- CaInBi in #63: r2SCAN+rVV10 C$_{11}$ 73.0 GPa, C$_{12}$ 18.4 GPa, C$_{13}$ 18.7 GPa, C$_{22}$ 75.0 GPa, C$_{23}$ 25.1 GPa, C$_{33}$ 86.6 GPa
- Ca$_{2}$Ag$_{3}$Al$_{2}$ in #12: r2SCAN meta-GGA Ca-3d N(E$_{F}$) per eV per Ca atom 0.42, Ag-4d N(E$_{F}$) per eV per Ag atom 0.055, Al-3p N(E$_{F}$) per eV per Al atom 0.73
- RuRh$_{4}$ in #166: optB86b-vdW formation energy per atom 0.01 eV per atom
- Rb$_{2}$Zn$_{3}$ScF$_{12}$ in #166: r2SCAN meta-GGA unscreened plasma energy of the conduction electrons 1.35 eV, lowest principal unscreened plasma frequency 0.09 eV, lowest plasmon energy ħω_pl 1.26 eV, optical transparency window width ΔE above the plasmon 6.84 eV, fraction of incident sunlight absorbed by an opaque specimen 85 %, luminous transmittance T$_{lum}$ for a 10 nm thin film 95 %
- ScTa$_{2}$Ga$_{4}$ in #139: r2SCAN meta-GGA D(E) averaged from about 0.2 eV below to about 0.2 eV above E$_{F}$ 0.352 states/eV per atom
- Cs$_{3}$Na$_{2}$PuCl$_{9}$ in #164: r2SCAN+rVV10 electron m* (∥ c) 38 m_0
- La$_{4}$NiZn in #216: r2SCAN meta-GGA nickel electric field gradient (V$_{zz}$) 6.94 ×10²¹ V/m², quadrupole asymmetry parameter for nickel 0.00, Ni quadrupolar coupling magnitude 27.2 MHz, frequency of the uppermost Ni NQR line 13.6 MHz, zinc electric field gradient (V$_{zz}$) 0.37 ×10²¹ V/m², quadrupole asymmetry parameter for zinc 0.00
- TaSi in #62, +1% [001] uniaxial strain: vdW-DF2 D(E) averaged from about 0.2 eV below to about 0.2 eV above E$_{F}$ 0.597 states/eV per atom, E(ε) − E(0) 1.165 meV/atom, uniaxial normal stress (compression negative) 2.567 GPa
- FrYTe$_{2}$ in #166: r2SCAN+rVV10 formation energy per atom -1.63 eV per atom
- krypton (Kr) in #194, P = 2 GPa: rVV10 calculated minimum direct energy gap 6.940 eV [observed: Kr (solid, Fm-3m) at ambient pressure: band gap 11.7 eV (from Wannier series limit, n=2 and 3 lines, optical exciton series)]
- WMoS4 in P-6m2, -3% uniaxial strain along [11-20]: r2SCAN+D3(BJ) lowest q = 0 optical phonon frequency ν$_{opt}$ (minus sign if imaginary) 29.09 cm⁻¹
- ZrPbTe in #129, at the lattice parameters of ZrGeTe: r2SCAN meta-GGA D(E) averaged from about 0.2 eV below to about 0.2 eV above E$_{F}$ 0.272 states/eV per atom
- BaPd$_{5}$Sb$_{4}$ in #82: r2SCAN meta-GGA mean atomic volume 24.1 Å³/atom
- Sc$_{4}$Pd in #139: r2SCAN+rVV10 maximum local magnetic moment 0.67 μ_B, saturation magnetisation μ_0M_s 0.00 T, Fermi-level spin polarization magnitude 0.00 %, ferromagnetic stabilization energy relative to the lowest competing magnetic order -4 meV per magnetic atom
- FeOs$_{2}$Be$_{3}$ in #194: r2SCAN meta-GGA D(E$_{F}$) with spin-orbit interaction 0.63 per eV per atom, cohesive energy per atom with spin-orbit coupling (SOC) 5.42 eV per atom
- Rb$_{3}$NbS$_{4}$ in #62: r2SCAN+rVV10 hole effective mass along [100] 2.9 m_0, b-axis hole effective mass 3.0 m_0, effective hole mass along the crystallographic c axis 7.8 m_0
- Pt7Ga in Fm-3m: r2SCAN meta-GGA shortest Pt–Ga bond length 2.78 Å, first-neighbor distance r(Pt–Pt) 2.78 Å
- murdochite-type Ni$_{6}$MnO$_{8}$: Meep, on r2SCAN+U with the gap of HSE06 wire-grid polarizer extinction ratio at 365 nm 0.4 dB, wire-grid transmission for the passed polarisation at 365 nm 96 %
- ZnNbO3F in C2/m: r2SCAN meta-GGA B/G 4.34, longitudinal sound velocity 6.20 km/s, transverse sound velocity 2.60 km/s, average sound velocity 2.94 km/s, θ$_{D}$ 369 K, κ$_{ph}$,min 1.1 W m-1 K-1
- BaNi$_{5}$ in #191: r2SCAN meta-GGA average Bader charge of Ba 1.11 e, average Bader charge of Ni -0.22 e
- La5Rh2Sb in I4/mcm: r2SCAN meta-GGA mean atomic volume 29.0 Å³/atom
- Dy(OH)2Br in P21/m: r2SCAN+rVV10 in-plane m$_{e}$* 1.2 m_0, m*$_{DOS}$ (electrons) 1.1 m_0, N$_{c}$ at 300 K 2.8e+19 cm^-3, gap to the next-higher conduction band 0.71 eV, effective hole mass 1.5 m_0, in-plane hole mass 1.1 m_0
- C11H9BrO4 in P21: r2SCAN+rVV10 energy above the hull (EAH) 308 meV/atom, cohesive energy (E$_{coh}$) 5.00 eV per atom, theoretical density 1.92 g/cc
- HfNb$_{3}$(PO$_{4}$)$_{6}$ in #146: HSE06 hybrid DFT maximum absolute local magnetic moment on Nb (atomic-sphere integration) 0.47 μ_B
- Ir2ZnIn in P4/mmm: r2SCAN meta-GGA average Bader charge of Ir -0.77 e, average Bader charge of Zn 0.62 e, average Bader charge of In 0.92 e
- Rb$_{2}$Al$_{2}$BiAsH$_{2}$ in #6, -0.8% [010] uniaxial strain: HSE06 hybrid DFT maximum first-shell bond length around aluminum 1.660 Å, mean transverse normal strain 0.200 %
- K$_{2}$MgNp$_{2}$Se$_{6}$ in #12: r2SCAN+rVV10 shifted to the HSE06 gap RI (λ = 589 nm, ⊥ ab plane) 2.23, n$_{b}$(589 nm) 2.54, index of refraction along a at a wavelength of 589 nm 2.54
- ordered AlP$_{0.5}$As$_{0.5}$(110) surface in #122, 9.8 Å slab: DFT (PBEsol) calculated energy gap 0.79 eV
- CsSrCuI$_{4}$ in #11: r2SCAN+rVV10 calculated smallest direct gap 3.18 eV, calculated E$_{g}$^SOC 3.06 eV
- Cr3Si-type Mo$_{3}$Al, 600 K: r2SCAN meta-GGA phonon frequency at which cumulative κ$_{lat}$ reaches 50% of the total 110 cm⁻¹, phonon frequency at which cumulative κ$_{lat}$ reaches 90% of the total 201 cm⁻¹
- La$_{5}$YP$_{6}$(010) surface in #12, terminated by La$_{2}$P$_{2}$ over LaYP$_{2}$: r2SCAN+rVV10 shift of the outer P atoms toward the vacuum, relative to the slab midplane -0.10 Å, shift of the outer La atoms toward the vacuum, relative to the slab midplane -0.14 Å
- Rb$_{3}$Ce$_{3}$GeS$_{8}$ in #166: r2SCAN+rVV10 mean Bader basin volume V$_{Bader}$ of Rb 28.6 Å³, mean Bader basin volume V$_{Bader}$ of Ce 19.2 Å³, mean Bader basin volume V$_{Bader}$ of Ge 17.5 Å³, mean Bader basin volume V$_{Bader}$ of S 33.3 Å³